Computed values

* cubic Nb [Fm-3m]: DFT-LDA volume of the unit cell (4 atoms) 70.42 Å³
* Sb3O7F [Cmmm]: PET-OMat-S (machine-learned potential) cell volume (22 atoms) 273.6 Å³, volume per atom 12.44 Å³
* tetragonal Nb2 Se5 [I4/mmm]: SevenNet-l3i5 (machine-learned potential) volume of the conventional unit cell 596.5 Å³, number of atoms in the cell 14, volume per atom 42.61 Å³
* monoclinic Cl1 S2 Tl1 Zr1 [P2_1/m]: HISS cell volume 270.4 Å³, number of atoms in the cell 10, volume per atom 27.04 Å³
* tetragonal Po1 Si1 Zr1 [P4/nmm]: rev-vdW-DF2 unit-cell volume (6 atoms) 143.5 Å³
* monoclinic F5 H1 Mn1 [C2/c]: r2SCAN+U+rVV10 volume of the unit cell 305.2 Å³, number of atoms in the cell 28, volume per atom 10.90 Å³
* orthorhombic Hf1 Mn1 N1 Sn1 [Cmcm]: rVV10 conventional cell volume 293.5 Å³, number of atoms in the cell 16, volume per atom 18.35 Å³
* Ba2CaWO6 [I4/m]: DFT (r2SCAN) conventional cell volume (Z = 2) 296.6 Å³, volume per atom 14.83 Å³
* trigonal Al4 As3 P1 [P3m1]: AM05 unit cell volume 178.9 Å³, number of formula units Z 1
* rhombohedral Ge4 Se1 Te3 [R3m]: optB88-vdW cell volume V (hexagonal axes) 661.3 Å³, number of formula units Z 3
* monoclinic Al1 C3 Ge2 N1 Si1 [Pm]: PET-MAD-S 1.6+D3(BJ) (machine-learned potential) cell volume V 89.06 Å³, number of atoms in the cell 8
* tetragonal Ge1 Hf1 La1 [P4/nmm]: DFT (PBEsol) unit cell volume (Z = 2) 145.1 Å³